DFT results

At the DFT-r2SCAN level, HfMg/amorphous HfO2 (remark: a learned potential made the glass; this method failed a lab check: effective work function on HfO₂) shows an effective metal work function of 3.316 eV.

At the DFT-r2SCAN level, Ga on amorphous ZrO2 (remark: a learned potential made the glass; this method failed a lab check: effective work function on HfO₂) shows an effective metal work function of 3.97 eV.

At the DFT-r2SCAN level, largely disordered Al/amorphous Al2O3, with 7 interfacial O atoms per nm² (remark: a learned potential made the glass; this method failed its lab check) shows an effective metal work function of 3.436 eV.

At the DFT-r2SCAN level, Sc on amorphous HfO2 (remark: a learned potential made the glass; this method failed a lab check: effective work function on HfO₂) shows an effective metal work function of 3.38 eV.

According to DFT-r2SCAN, crystalline Mo3NbC4 on amorphous Al2O3 with 4.5 O/nm² between them (remark: a learned potential made the glass; this method failed its lab check) has an effective metal work function of 4.699 eV.

According to DFT-r2SCAN, largely disordered CaCd/amorphous ZrO2 (remark: a learned potential made the glass; this method failed its lab check) has an effective metal work function of 3.430 eV.

At the DFT-r2SCAN level, largely disordered Hf3Ir/amorphous HfSiO4, with 7 interfacial O atoms per nm² (remark: a learned potential made the glass; this method failed its lab check) shows an effective metal work function of 3.770 eV.

At the DFT-r2SCAN level, largely disordered Pt3Lu/amorphous HfO2, with 4.5 interfacial O atoms per nm² (remark: a learned potential made the glass; this method failed its lab check) shows an effective metal work function of 5.098 eV.

At the DFT-r2SCAN level, crystalline HfVN2 on amorphous Al2O3 with 2 O/nm² between them (remark: a learned potential made the glass; this method failed its lab check) shows an effective metal work function of 3.477 eV.

At the DFT-r2SCAN level, In3Ni/amorphous Al2O3 (remark: a learned potential made the glass; this method failed a lab check: effective work function on HfO₂) shows an effective metal work function of 4.03 eV.

According to DFT-r2SCAN, Ni on amorphous ZrO2 (remark: a learned potential made the glass; this method failed a lab check: effective work function on HfO₂) has an effective metal work function of 4.30 eV.

At the DFT-r2SCAN level, RuTi/amorphous HfO2 (remark: a learned potential made the glass; this method failed a lab check: effective work function on HfO₂) shows an effective metal work function of 3.85 eV.